Simulation summary

| crystal | symmetry | theory | remark | result |
|---|---|---|---|---|
| Y4Sb3Se | Cmmm | r2SCAN+rVV10 | - | Wulff shape elongation 1.06; flatness of the Wulff construction 1; weighted surface energy of the Wulff shape 0.712 J m⁻²; formation energy of a 5-nanometer particle -1.391 eV/atom; Wadell sphericity of the Wulff polyhedron 0.81 |
| Au4Ca2Ba | Immm | r2SCAN+rVV10 | - | Wulff shape elongation 1.02; flatness of the Wulff construction 1.062; weighted surface energy of the Wulff shape 0.79 J m⁻²; formation energy of a 5-nanometer particle -0.628 eV/atom; Wadell sphericity of the Wulff polyhedron 0.93 |
| AlBi12O20 | I23 | r2SCAN+rVV10 | with most of the surface rearranged | Wulff shape elongation 1; flatness of the Wulff construction 1; fractional area of the dominant set of symmetry-equivalent faces on the Wulff polyhedron 39 %; weighted surface energy of the Wulff shape 0.65 J m⁻²; formation energy of a 5-nanometer particle -1.384 eV/atom; Wadell sphericity of the Wulff polyhedron 0.97 |
| MoY3O6 | R-3 | r2SCAN+U | - | Wulff shape elongation 1; flatness of the Wulff construction 1.05; weighted surface energy of the Wulff shape 1.46 J m⁻²; formation energy of a 5-nanometer particle -3.302 eV/atom; Wadell sphericity of the Wulff polyhedron 0.93 |
| NaTa2C3 | P-3m1 | r2SCAN | with most of the surface rearranged | Wulff shape elongation 1.53; flatness of the Wulff construction 1; fractional area of the dominant set of symmetry-equivalent faces on the Wulff polyhedron 46 %; weighted surface energy of the Wulff shape 0.90 J m⁻²; formation energy of a 5-nanometer particle 0.073 eV/atom; Wadell sphericity of the Wulff polyhedron 0.92 |